Q: What does DFT-PBEsol give for Au2AlBSe4 (space group I-4)?
A: The mass density is 7.346 g/cm3, the mean nearest-neighbor separation is 2.244 Å, the lattice parameter along the a axis is 5.670 Å, the lattice parameter c is 10.51 Å and the Au-site bond length averaged over the 4 nearest neighbours is 2.577 Å.

Q: What does r2SCAN+rVV10 give for CaBi2Se4 (space group R-3m)?
A: The vibrational contribution to the free energy at 50 K is 21 meV/atom, the vibrational contribution to the free energy at 100 K is 14 meV/atom, the vibrational contribution to the free energy at 200 K is -13 meV/atom, the vibrational contribution to the free energy at 298 K is -52 meV/atom, the vibrational contribution to the free energy at 600 K is -214 meV/atom and the vibrational contribution to the free energy at 1000 K is -490 meV/atom.